Formula & Space group & System & Method & ⟨δ⟩ relative to CaSnO$_{3}$ or SnO$_{2}$ [mm/s] \\
\hline
Sn$_{4}$AsTe$_{2}$S & P2/m & 119Sn Mössbauer spectrum & r2SCAN+rVV10 & 3.26 \\
Bi2Sn3Se6 & R-3m & 119Sn Mössbauer spectrum & r2SCAN+rVV10 & 3.71 \\
Ba$_{3}$Ga$_{2}$Sn$_{4}$ & C2/m & 119Sn Mössbauer spectrum & r²SCAN & 2.04 \\
Ba2InGa4Sn3 & P-4m2 & 119Sn Mössbauer spectrum & r²SCAN & 2.08 \\
Ba$_{2}$MgGa$_{3}$Sn$_{4}$ & P$\bar{4}$m2 & 119Sn Mössbauer spectrum & r²SCAN & 2.16 \\
Sr$_{6}$SnGe$_{2}$ & Immm & 119Sn Mössbauer spectrum & r²SCAN & 1.98 \\
Hf$_{2}$Pt$_{2}$SnGe & Pm & 119Sn Mössbauer spectrum & r²SCAN & 1.43 \\
Mg$_{4}$In$_{2}$Sn$_{3}$ & P$\bar{1}$ & 119Sn Mössbauer spectrum & r²SCAN & 2.53 \\
Li2SnS3 & C2/c & 119Sn Mössbauer spectrum & r²SCAN & 1.04 \\
Sr$_{2}$LaPt$_{4}$Sn$_{3}$ & P$\bar{4}$m2 & 119Sn Mössbauer spectrum & r²SCAN & 1.68 \\
Ca$_{3}$Zn$_{8}$Sn$_{3}$ & Immm & 119Sn Mössbauer spectrum & r²SCAN & 2.16 \\
Ca4AlSn3 & Pmm2 & 119Sn Mössbauer spectrum & r²SCAN & 1.93 \\
HfTiPd$_{2}$Sn$_{2}$ & Pm & 119Sn Mössbauer spectrum & r²SCAN & 1.52 \\
Sr$_{5}$Al$_{2}$Sn$_{7}$ & C2/m & 119Sn Mössbauer spectrum & r²SCAN & 2.11 \\
MgPd$_{2}$Sn$_{2}$ & Pmmn & 119Sn Mössbauer spectrum & r²SCAN & 1.85 \\
C$_{10}$H$_{18}$O$_{4}$Sn$_{2}$ & P$\bar{1}$ & 119Sn Mössbauer spectrum & r2SCAN+rVV10 & 1.39 \\